DFT results

Crystal	Symmetry	Functional	Remark	Result
LiNbO3-type PbZnO3	R3c	HSE06 + spin-orbit coupling	-	intrinsic electron or hole concentration at 900 K 8.7e+16 cm^-3
Ba3SrSn2	Ibam	r²SCAN + spin-orbit coupling	The undoped crystal's own electrons and holes change the coefficient by 10 μV/K or more up to 10¹⁸ per cm³ at 300 K, up to 10¹⁹ at 600 K and up to 10²⁰ at 900 K, and the second set's often at heavier doping and lower temperature too. Those values hang on the gap, and on giving electrons and holes the same relaxation time. r2SCAN usually makes a gap too narrow	intrinsic electron or hole concentration at 300 K 1.9e+17 cm^-3; intrinsic electron or hole concentration at 600 K 5.1e+18 cm^-3; intrinsic electron or hole concentration at 900 K 2.6e+19 cm^-3
AuGeP	C2	HSE06 + spin-orbit coupling	-	intrinsic electron or hole concentration at 300 K 1e+14 cm^-3; intrinsic electron or hole concentration at 600 K 1e+17 cm^-3; intrinsic electron or hole concentration at 900 K 1.7e+18 cm^-3
Ba2YAg5S6	C2/m	r²SCAN + spin-orbit coupling	-	intrinsic electron or hole concentration at 900 K 4.4e+15 cm^-3
SrCaGaGeN	P21/m	HSE06 + spin-orbit coupling	-	intrinsic electron or hole concentration at 300 K 1.8e+15 cm^-3; intrinsic electron or hole concentration at 600 K 5.8e+17 cm^-3; intrinsic electron or hole concentration at 900 K 5.4e+18 cm^-3
Ag3CuIn4Te8	P-4	r²SCAN + spin-orbit coupling	The undoped crystal's own electrons and holes change the coefficient by 10 μV/K or more up to 10¹⁸ per cm³ at 600 K and up to 10¹⁹ at 900 K, and the second set's often at heavier doping and lower temperature too. Those values, of which some even have their sign reversed, hang on the gap, and on giving electrons and holes the same relaxation time. r2SCAN usually makes a gap too narrow. HSE06 gives these bands a gap of 0.77 eV	intrinsic electron or hole concentration at 300 K 2.5e+15 cm^-3; intrinsic electron or hole concentration at 600 K 2.4e+17 cm^-3; intrinsic electron or hole concentration at 900 K 1.6e+18 cm^-3
h-WO3	P6/mmm	HSE06 + spin-orbit coupling	-	intrinsic electron or hole concentration at 900 K 7.4e+15 cm^-3
ordered SnTe0.75Se0.25	Cmmm	HSE06 + spin-orbit coupling	-	intrinsic electron or hole concentration at 300 K 3.8e+18 cm^-3; intrinsic electron or hole concentration at 600 K 1e+19 cm^-3; intrinsic electron or hole concentration at 900 K 2.4e+19 cm^-3
LaNb7O12	P21/c	r²SCAN + spin-orbit coupling	The undoped crystal's own electrons and holes change the coefficient by 10 μV/K or more up to 10¹⁹ per cm³ at 600 K and up to 10²⁰ at 900 K, and the second set's often at heavier doping and lower temperature too. Those values hang on the gap, and on giving electrons and holes the same relaxation time. r2SCAN usually makes a gap too narrow. In the DFT code and without spin-orbit coupling, HSE06 gives these bands a gap of 1.21 eV	intrinsic electron or hole concentration at 300 K 9.9e+14 cm^-3; intrinsic electron or hole concentration at 600 K 1.1e+18 cm^-3; intrinsic electron or hole concentration at 900 K 1.5e+19 cm^-3
Bi2MgPtO6	P21/c	r²SCAN + spin-orbit coupling	-	intrinsic electron or hole concentration at 900 K 1.2e+16 cm^-3
Sn3GeO5	P21	r²SCAN + spin-orbit coupling	-	intrinsic electron or hole concentration at 900 K 1.2e+15 cm^-3
CaPtGe2	Immm	HSE06 + spin-orbit coupling	-	intrinsic electron or hole concentration at 300 K 3.9e+21 cm^-3; intrinsic electron or hole concentration at 600 K 3.9e+21 cm^-3; intrinsic electron or hole concentration at 900 K 3.9e+21 cm^-3
BaAl2As2	P21/c	r²SCAN + spin-orbit coupling	The undoped crystal's own electrons and holes change the coefficient by 10 μV/K or more up to 10¹⁸ per cm³ at 900 K, and the second set's often at heavier doping and lower temperature too. Those values hang on the gap, and on giving electrons and holes the same relaxation time. r2SCAN usually makes a gap too narrow. HSE06 gives these bands a gap of 1.51 eV	intrinsic electron or hole concentration at 600 K 5.6e+14 cm^-3; intrinsic electron or hole concentration at 900 K 8e+16 cm^-3
As2Se3	R-3m	r²SCAN + spin-orbit coupling	The undoped crystal's own electrons and holes change the coefficient by 10 μV/K or more up to 10¹⁸ per cm³ at 600 K and up to 10¹⁹ at 900 K, and the second set's often at heavier doping and lower temperature too. Those values, of which some even have their sign reversed, hang on the gap, and on giving electrons and holes the same relaxation time. r2SCAN usually makes a gap too narrow. HSE06 gives these bands a gap of 0.74 eV	intrinsic electron or hole concentration at 300 K 4.9e+14 cm^-3; intrinsic electron or hole concentration at 600 K 3.3e+17 cm^-3; intrinsic electron or hole concentration at 900 K 4.5e+18 cm^-3
AsTeS2	P1	HSE06 + spin-orbit coupling	-	intrinsic electron or hole concentration at 900 K 2.1e+16 cm^-3
ordered Cd0.8Zn0.2O	R3m	r²SCAN + spin-orbit coupling	The undoped crystal's own electrons and holes change the coefficient by 10 μV/K or more up to 10¹⁹ per cm³ at 300 K, up to 10²⁰ at 600 K and up to 10²⁰ at 900 K, and the second set's often at heavier doping and lower temperature too. Those values, of which some even have their sign reversed, hang on the gap, and on giving electrons and holes the same relaxation time. r2SCAN usually makes a gap too narrow	intrinsic electron or hole concentration at 300 K 5.4e+17 cm^-3; intrinsic electron or hole concentration at 600 K 5.3e+18 cm^-3; intrinsic electron or hole concentration at 900 K 1.7e+19 cm^-3
TeSe2	P21	r²SCAN + spin-orbit coupling	The undoped crystal's own electrons and holes change the coefficient by 10 μV/K or more up to 10¹⁸ per cm³ at 900 K, and the second set's often at heavier doping and lower temperature too. Those values hang on the gap, and on giving electrons and holes the same relaxation time. r2SCAN usually makes a gap too narrow. HSE06 gives these bands a gap of 1.25 eV	intrinsic electron or hole concentration at 600 K 1.7e+16 cm^-3; intrinsic electron or hole concentration at 900 K 6.4e+17 cm^-3
LaBiO2Te	I4mm	HSE06 + spin-orbit coupling	-	intrinsic electron or hole concentration at 600 K 4.7e+15 cm^-3; intrinsic electron or hole concentration at 900 K 2.7e+17 cm^-3
Zr2Ni2AlBi	I-42d	HSE06 + spin-orbit coupling	-	intrinsic electron or hole concentration at 600 K 2.8e+17 cm^-3; intrinsic electron or hole concentration at 900 K 5.4e+18 cm^-3
ordered Mg0.5Hg0.5Se	Pmn21	HSE06 + spin-orbit coupling	-	intrinsic electron or hole concentration at 900 K 8.3e+15 cm^-3
ScNbNi2Sn2	R3m	r²SCAN + spin-orbit coupling	The undoped crystal's own electrons and holes change the coefficient by 10 μV/K or more up to 10¹⁹ per cm³ at 600 K and up to 10²⁰ at 900 K, and the second set's often at heavier doping and lower temperature too. Those values, of which some even have their sign reversed, hang on the gap, and on giving electrons and holes the same relaxation time. HSE06 gives these bands a gap of 0.60 eV	intrinsic electron or hole concentration at 300 K 5.2e+15 cm^-3; intrinsic electron or hole concentration at 600 K 2.2e+18 cm^-3; intrinsic electron or hole concentration at 900 K 2.2e+19 cm^-3
hexagonal Rb3Bi	P63/mmc	r²SCAN + spin-orbit coupling	The undoped crystal's own electrons and holes change the coefficient by 10 μV/K or more up to 10²⁰ per cm³ at 300 K, up to 10²¹ at 600 K and up to 10²¹ at 900 K, and the second set's often at heavier doping and lower temperature too. Those values, of which some even have their sign reversed, hang on the overlap, and on giving electrons and holes the same relaxation time. r2SCAN can close a real gap. HSE06 gives these bands no gap	intrinsic electron or hole concentration at 300 K 7.3e+18 cm^-3; intrinsic electron or hole concentration at 600 K 2.6e+19 cm^-3; intrinsic electron or hole concentration at 900 K 5.5e+19 cm^-3
NiPt2Se6	C2/m	HSE06 + spin-orbit coupling	-	intrinsic electron or hole concentration at 300 K 3.2e+18 cm^-3; intrinsic electron or hole concentration at 600 K 3.3e+19 cm^-3; intrinsic electron or hole concentration at 900 K 9.3e+19 cm^-3
Y2SnSe4	C2/m	r²SCAN + spin-orbit coupling	The undoped crystal's own electrons and holes change the coefficient by 10 μV/K or more up to 10¹⁸ per cm³ at 900 K, and the second set's often at heavier doping and lower temperature too. Those values hang on the gap, and on giving electrons and holes the same relaxation time. r2SCAN usually makes a gap too narrow. HSE06 gives these bands a gap of 1.20 eV	intrinsic electron or hole concentration at 600 K 9.8e+15 cm^-3; intrinsic electron or hole concentration at 900 K 3.6e+17 cm^-3